DFT results

YPt5As (No. 123) by r2SCAN meta-GGA → volume of the conventional unit cell 119.1 Å³, number of formula units Z 1, volume per atom 17.01 Å³
CoSbS3 (No. 148) by r2SCAN meta-GGA → volume of the conventional unit cell (hexagonal axes) 645.3 Å³, number of formula units Z 6, volume per atom 21.51 Å³
GaAlP2 (No. 160) by GFN1-xTB (tight binding) → volume of the conventional unit cell (hexagonal axes) 526.3 Å³, number of formula units Z 6
Sn5SSe5Te4 (No. 156) by r2SCAN+D3(BJ) → volume of the conventional unit cell 425.7 Å³, number of atoms in the cell 15, volume per atom 28.38 Å³